With r2SCAN meta-GGA, we obtain for the (001) face of intermetallic KRh<sub>4</sub>Ga<sub>2</sub>Bi<sub>2</sub> (P4/mmm) an electron work function of 2.26 eV.

With r2SCAN+rVV10 with HSE06 band edges, we obtain for Nd on Cu's site in I-Cu2WS4 (I-42m) (remark: further charges may be stable) an unpaired electron count excluding 4f shells at charge +2 of 0.00 and an unpaired electron count excluding 4f shells at charge +1 of 1.

With r2SCAN meta-GGA, we obtain for Hf2ON2 (P1) a density of states effective mass for electrons of 0.72 m₀, a 300 K effective density of conduction-band states N<sub>C</sub> of 1.5e+19 per cm³, an energy separation between the two lowest conduction bands of 0.63 eV, a m<sub>h</sub> of 1.9 m₀, a density-of-states mass m<sub>d</sub>* for holes of 2.3 m₀ and a N<sub>v</sub> at 300 K of 9e+19 per cm³.

With WC, we obtain for ordered Na<sub>0.5</sub>Li<sub>0.5</sub>BeAs (P-3m1) a m<sub>h</sub>* (harmonic average over directions) of 0.353 m₀.

With r2SCAN+rVV10, we obtain for ordered K<sub>2</sub>Te<sub>0.5</sub>Se<sub>0.5</sub> (P4/mmm) a calculated band-gap energy of 2.38 eV.

Calculations on Ga<sub>2</sub>SbS<sub>4</sub> (P4/nnc) with r2SCAN shifted to the HSE06 gap yield a photon energy at which the direct absorption coefficient reaches 1 μm⁻¹ of 3.17 eV, a calculated absorption edge offset above E<sub>g</sub> of 0.18 eV, a photon energy at which the direct absorption coefficient reaches 10 μm⁻¹ of 3.22 eV, an α<sub>dir</sub>(589 nm) of 0.00 per μm and a η<sub>max</sub> of an ideal 0.5 μm thick solar cell (direct transitions only) of 2.8 %.

Calculations on BiSc3S6 (P21/m) with r2SCAN meta-GGA yield an electron effective mass m<sub>e</sub>* along the b direction of 0.53 m₀, a m<sub>e</sub>* (2° from [001]) of 2.2 m₀ and an effective mass of electrons at an angle of 2° to the normal of the (100) plane of 12 m₀.

With r2SCAN+rVV10, we obtain for BaGa<sub>2</sub>Te<sub>2</sub>S<sub>2</sub> (Cccm) a K<sub>0</sub> of 30 GPa.

Calculations on W as a dilute alloying solute in delta-HfN with r2SCAN meta-GGA (remark: it replaces Hf) yield a solution energy at the solubility limit of 2.55 eV and a volume change ΔV of -2.7 Å³ per solute atom.

Calculations on CB electrons in Ag<sub>2</sub>GeSeS<sub>2</sub> (Cmc2<sub>1</sub>) with r2SCAN + spin-orbit coupling (remark: The undoped crystal's own electrons and holes change the coefficient by 10 μV/K or more up to 10¹⁸ per cm³ at 900 K, and the second set's often at heavier doping and lower temperature too. Those values hang on the gap, and on giving electrons and holes the same relaxation time. r2SCAN usually makes a gap too narrow. HSE06 gives these bands a gap of 1.45 eV) yield a thermopower S with 1e+18 carriers/cm³ at 300 K of -256 uV/K, a thermopower S with 1e+19 carriers/cm³ at 300 K of -97 uV/K and a thermopower S with 1e+20 carriers/cm³ at 300 K of -28 uV/K.

With HSE06 + spin-orbit coupling, we obtain for Ba<sub>3</sub>P<sub>4</sub> (barium phosphide) (Fdd2) an a-axis Seebeck coefficient α<sub>a</sub> (undoped, T = 600 K) of -168 uV/K, an a-axis Seebeck coefficient α<sub>a</sub> (undoped, T = 900 K) of -67 uV/K, an intrinsic b-axis thermopower at 600 K of -398 uV/K, an intrinsic b-axis thermopower at 900 K of -462 uV/K, a S<sub>c</sub> (undoped, 600 K) of -292 uV/K and a S<sub>c</sub> (undoped, 900 K) of -383 uV/K.

Calculations on Ni<sub>2</sub>MnPtO<sub>8</sub> (nickel manganese platinum oxide) (P2/m) (at 600 K) with r2SCAN+U yield a wavenumber below which vibrational modes carry 50% of the heat current of 94 cm⁻¹ and a wavenumber below which vibrational modes carry 90% of the heat current of 251 cm⁻¹.